DFT results

formula & symmetry & theory & total magnetic moment [μB per formula unit] \\
\hline
Ni5Pd2Co2 & C2/m, #12 & PBEsol & 7.58 \\